r2SCAN+rVV10 predicts that CsCeCdSe3 in Cmcm, #63 (at 300 K) has a phonon frequency at which cumulative κ_lat reaches 50% of the total of 39 cm⁻¹ and a phonon frequency at which cumulative κ_lat reaches 90% of the total of 111 cm⁻¹. r2SCAN+rVV10 gives NiPtS4 in P2/m (at 300 K) a phonon frequency at which cumulative κ_lat reaches 50% of the total of 78 cm⁻¹ and a phonon frequency at which cumulative κ_lat reaches 90% of the total of 146 cm⁻¹. r2SCAN gives PtSnSe in P213, #198 (at 300 K) a phonon frequency at which cumulative κ_lat reaches 50% of the total of 44 cm⁻¹ and a phonon frequency at which cumulative κ_lat reaches 90% of the total of 82 cm⁻¹. r2SCAN gives Cu2InBSe4 in I-4, #82 (at 300 K) a phonon frequency at which cumulative κ_lat reaches 50% of the total of 33 cm⁻¹ and a phonon frequency at which cumulative κ_lat reaches 90% of the total of 67 cm⁻¹. r2SCAN predicts that Cu3PSe4 in I-42m (at 300 K) has a phonon frequency at which cumulative κ_lat reaches 50% of the total of 28 cm⁻¹ and a phonon frequency at which cumulative κ_lat reaches 90% of the total of 73 cm⁻¹. r2SCAN predicts that CuMgAs2O7 in P21/c (at 300 K) has a phonon frequency at which cumulative κ_lat reaches 50% of the total of 48 cm⁻¹ and a phonon frequency at which cumulative κ_lat reaches 90% of the total of 198 cm⁻¹. r2SCAN predicts that α-gallium sesquioxide in R-3c, #167 (at 600 K) has a phonon frequency at which cumulative κ_lat reaches 50% of the total of 95 cm⁻¹ and a phonon frequency at which cumulative κ_lat reaches 90% of the total of 265 cm⁻¹. r2SCAN gives gallium orthoniobate in C2/m, #12 (at 300 K) a phonon frequency at which cumulative κ_lat reaches 50% of the total of 64 cm⁻¹ and a phonon frequency at which cumulative κ_lat reaches 90% of the total of 242 cm⁻¹. r2SCAN predicts that SrTi(BO3)2 in R-3 (at 600 K) has a phonon frequency at which cumulative κ_lat reaches 50% of the total of 72 cm⁻¹ and a phonon frequency at which cumulative κ_lat reaches 90% of the total of 342 cm⁻¹. r2SCAN predicts that Sr4RhNbO8 in Cmmm, #65 (at 300 K) has a phonon frequency at which cumulative κ_lat reaches 50% of the total of 69 cm⁻¹ and a phonon frequency at which cumulative κ_lat reaches 90% of the total of 408 cm⁻¹. r2SCAN+rVV10 predicts that IrSe2F in R3m (at 300 K) has a phonon frequency at which cumulative κ_lat reaches 50% of the total of 46 cm⁻¹ and a phonon frequency at which cumulative κ_lat reaches 90% of the total of 131 cm⁻¹. r2SCAN+rVV10 predicts that WMoS4 in P-6m2, #187 (at 300 K) has a phonon frequency at which cumulative κ_lat reaches 50% of the total of 106 cm⁻¹ and a phonon frequency at which cumulative κ_lat reaches 90% of the total of 154 cm⁻¹. r2SCAN predicts that MnV4Se8 in F-43m (at 600 K) has a phonon frequency at which cumulative κ_lat reaches 50% of the total of 40 cm⁻¹ and a phonon frequency at which cumulative κ_lat reaches 90% of the total of 70 cm⁻¹. r2SCAN+rVV10 predicts that AgIn5Te8 in P-42m, #111 (at 600 K) has a phonon frequency at which cumulative κ_lat reaches 50% of the total of 23 cm⁻¹ and a phonon frequency at which cumulative κ_lat reaches 90% of the total of 51 cm⁻¹. r2SCAN predicts that BaB2S6 in Cmce, #64 (at 600 K) has a phonon frequency at which cumulative κ_lat reaches 50% of the total of 56 cm⁻¹ and a phonon frequency at which cumulative κ_lat reaches 90% of the total of 289 cm⁻¹. r2SCAN gives AgBS2 in I-42d, #122 (at 600 K) a phonon frequency at which cumulative κ_lat reaches 50% of the total of 66 cm⁻¹ and a phonon frequency at which cumulative κ_lat reaches 90% of the total of 352 cm⁻¹. r2SCAN predicts that 15R-SiC in R3m (at 300 K) has a phonon frequency at which cumulative κ_lat reaches 50% of the total of 179 cm⁻¹ and a phonon frequency at which cumulative κ_lat reaches 90% of the total of 362 cm⁻¹. r2SCAN gives Ba2CuO3 in Immm, #71 (at 300 K) a phonon frequency at which cumulative κ_lat reaches 50% of the total of 57 cm⁻¹ and a phonon frequency at which cumulative κ_lat reaches 90% of the total of 189 cm⁻¹. r2SCAN+rVV10 gives defect chalcopyrite mercury gallium telluride (at 600 K) a phonon frequency at which cumulative κ_lat reaches 50% of the total of 20 cm⁻¹ and a phonon frequency at which cumulative κ_lat reaches 90% of the total of 54 cm⁻¹. r2SCAN predicts that Ho2S3 in Pnma (at 300 K) has a phonon frequency at which cumulative κ_lat reaches 50% of the total of 51 cm⁻¹ and a phonon frequency at which cumulative κ_lat reaches 90% of the total of 116 cm⁻¹. r2SCAN+rVV10 predicts that TlNbOBr4 in C2, #5 (at 300 K) has a phonon frequency at which cumulative κ_lat reaches 50% of the total of 163 cm⁻¹ and a phonon frequency at which cumulative κ_lat reaches 90% of the total of 809 cm⁻¹. r2SCAN+U predicts that CaVP2O7 in P-1, #2 (at 300 K) has a phonon frequency at which cumulative κ_lat reaches 50% of the total of 74 cm⁻¹ and a phonon frequency at which cumulative κ_lat reaches 90% of the total of 244 cm⁻¹. r2SCAN gives LiCaGaF6 in P-31c, #163 (at 300 K) a phonon frequency at which cumulative κ_lat reaches 50% of the total of 62 cm⁻¹ and a phonon frequency at which cumulative κ_lat reaches 90% of the total of 170 cm⁻¹. r2SCAN+rVV10 predicts that Ba2Zr6BCl17 in I4/m, #87 (at 300 K) has a phonon frequency at which cumulative κ_lat reaches 50% of the total of 27 cm⁻¹ and a phonon frequency at which cumulative κ_lat reaches 90% of the total of 191 cm⁻¹.